Compound	Symmetry	Theory	Result
FeSbO4	Cmmm	Boltzmann equation in r2SCAN+U	off-diagonal share of the phonon thermal conductivity at 300 K in an r2SCAN+U BTE calculation 1.00 %; r2SCAN+U BTE mode-averaged phonon linewidth normalized by frequency at 300 K 1.00 %
Ni2Y2O7	Fd-3m, #227	Boltzmann equation in r2SCAN+U	off-diagonal share of the phonon thermal conductivity at 300 K in an r2SCAN+U BTE calculation 5.48 %; ratio of κ_ph along the most conductive direction to that along the least conductive (300 K, Boltzmann equation, r²SCAN+U) 1.00; κ_lat along the lowest-conductivity axis (T = 300 K, BTE, r²SCAN+U) 10.76 W/(m K); r2SCAN+U BTE mode-averaged phonon linewidth normalized by frequency at 300 K 1.51 %; r2SCAN+U direction-averaged lattice thermal conductivity κ_L at 300 K 10.8 W/(m K)
MnMgP2O7	C2, #5	Boltzmann equation in r2SCAN+U	off-diagonal share of the phonon thermal conductivity at 300 K in an r2SCAN+U BTE calculation 22.51 %; r2SCAN+U BTE mode-averaged phonon linewidth normalized by frequency at 300 K 6.19 %